Simulation summary

At the r2SCAN meta-GGA level, LuS$_6$Y$_5$ (space group C2/m, monoclinic) shows an E_above_hull of 0.0 meV per atom, an atomization energy per atom of 5.79 eV/atom, a DOS at E$_F$ of 0.43 per eV per atom, a band-structure Sommerfeld coefficient γ$_{band}$ of 12.1 mJ/(mol K²) and a mass per unit volume of 5.40 g/cm^3.
According to r2SCAN meta-GGA, BaCu$_4$Ge$_2$ (space group Cmmm, orthorhombic) has an E_above_hull of 72 meV per atom, an atomization energy per atom of 3.82 eV/atom, a DOS at E$_F$ of 0.40 per eV per atom, a band-structure Sommerfeld coefficient γ$_{band}$ of 6.51 mJ/(mol K²) and a mass per unit volume of 6.87 g/cm^3.